compound & symmetry & system & observed & functional & result \\
\hline
LaY$_{3}$C$_{8}$ (lanthanum yttrium carbide) & Immm, no. 71 & - & - & HSE06 & density of states within about 0.4 eV of the Fermi level 0.244 states/eV per atom; shear modulus (Hill average) 45.78 GPa; Young's modulus (Hill average) 121.0 GPa; highest zone-centre vibration of the computed cell 1745 cm⁻¹; energy of mixing from YC2 and LaC2 in the I4/mmm structure 29.97 meV/atom; Poisson's ratio (Hill average) 0.321 \\
Ta$_{3}$N$_{5}$ (tantalum nitride) & Cmcm, no. 63 & - & density 9.85 g/cm³ & HSE06+D3 & calculated least direct gap 2.50 eV; density 10.19 g/cm³; energy above competing phases 28 meV/atom \\
BaBS$_{3}$ & P1, no. 1 & neutral B vacancy (site 2 of 2), supercell of 30 atoms & - & TASK & net spin moment of the cell 1.012 μB; largest spin moment on one atom 0.489 μB \\
ThRhSi$_{3}$ (thorium rhodium silicide) & I4mm, no. 107 & - & - & r2SCAN & permittivity at 633 nm (ε1) 8.7; permittivity at 633 nm (ε2) 25 \\